crystal  space group  functional  result
PbHgSe<sub>2</sub>  P3m1  DFT-PBEsol  unit cell volume 132.9 Å³; number of atoms in the cell 4
Sc<sub>6</sub>ReSb<sub>2</sub>  P-62m  DFT-PBE  unit-cell volume (Z = 1) 204.7 Å³
In<sub>2</sub>LuAlSe<sub>4</sub>S<sub>2</sub>  P1  MACE-MPA-0+D3(BJ) (machine-learned potential)  unit-cell volume 229.7 Å³; number of formula units Z 1; volume per atom 22.97 Å³
L12 ZrIr<sub>3</sub>  -  DFT-PBE  volume of the conventional unit cell 62.92 Å³; number of formula units Z 1; volume per atom 15.73 Å³
Fe<sub>3</sub>Ge  Pm-3m  MACE-MPA-0 (machine-learned potential)  unit cell volume 48.81 Å³; number of atoms in the cell 4
Mn<sub>2</sub>W  C2/m  SevenNet-l3i5 (machine-learned potential)  unit cell volume 150.8 Å³; number of atoms in the cell 12; volume per atom 12.57 Å³
LaAl(BO3)2  R32  DFT-HSE06  unit-cell volume (hexagonal axes, 30 atoms) 318.3 Å³
InAu2Bi  Pm  MS1  volume of the unit cell 89.16 Å³; number of atoms in the cell 4
Mg<sub>2</sub>AuZn<sub>3</sub>  R-3m  PET-OMat-S (machine-learned potential)  unit cell volume (hexagonal axes) 309.8 Å³; number of atoms in the cell 18
Mg<sub>3</sub>Ti<sub>4</sub>N<sub>2</sub>  P6<sub>3</sub>/mmc  DFT-r2SCAN  unit cell volume (Z = 2) 276.5 Å³
CdTe  R3m  PET-OMat-S (machine-learned potential)  volume of the conventional unit cell (hexagonal axes) 654.8 Å³; number of formula units Z 9
Ni<sub>3</sub>Pt<sub>7</sub>  P4/mmm  DFT-r2SCAN  conventional cell volume 281.0 Å³; number of formula units Z 2
ThB<sub>12</sub>  Fm-3m  DFT-r2SCAN  cell volume (Z = 4) 438.9 Å³; volume per atom 8.440 Å³
La<sub>16</sub>Ga<sub>15</sub>SbO<sub>48</sub>  R-3  DFT-HSE06  volume of the conventional unit cell (hexagonal axes) 2880 Å³; number of formula units Z 3
NaBi<sub>5</sub>Nb<sub>4</sub>O<sub>18</sub>  Cm  r²SCAN+rVV10  unit-cell volume (56 atoms) 743.1 Å³
Sc6SiP2Te3  C2/m  DFT-r2SCAN  cell volume (Z = 2) 535.4 Å³
Zr2CSi  R-3m  PET-OMat-S (machine-learned potential)  cell volume V (hexagonal axes) 195.5 Å³; number of formula units Z 3; volume per atom 16.30 Å³
Zn<sub>2</sub>STe  I-42d  SCAN0  volume of the conventional unit cell (16 atoms) 374.9 Å³
Li<sub>3</sub>PO<sub>4</sub>  P-43m  revTPSS  conventional cell volume 121.9 Å³; number of atoms in the cell 8
Pb<sub>4</sub>Te<sub>2</sub>SSe  Pmmm  DFT-PBEsol  cell volume 243.9 Å³; number of formula units Z 1
Hf<sub>2</sub>Zr<sub>2</sub>PtAu<sub>3</sub>  I4mm  DFT-r2SCAN  volume of the unit cell 309.6 Å³; number of formula units Z 2
TiSSe  Imm2  PBE+D3(BJ)  cell volume V 473.3 Å³; number of formula units Z 8
TiNb5N6  P-6m2  DFT-PBEsol  unit cell volume (Z = 1) 122.5 Å³
LaTaO<sub>4</sub>  I4<sub>1</sub>/a  PET-OMat-S (machine-learned potential)  unit cell volume (24 atoms) 345.9 Å³